Within r²SCAN, Sr$_2$VTaO$_6$ (I4/m) is found to have a net magnetic moment per formula unit of 0.00 μB.

Within r²SCAN+rVV10, Sr$_4$PdBi$_8$ (Pmm2) is found to have a net magnetic moment of 0.00 μB/formula unit.

LiMnAs (P4/nmm) was studied in PBEsol (remark: other calculations of this phase find no net moment), where its magnetic moment per formula unit equals 1.55 μB.

Ba$_2$UTiO$_6$ (Fm-3m) was studied in r²SCAN, where its net magnetic moment equals 2.0 μB per formula unit.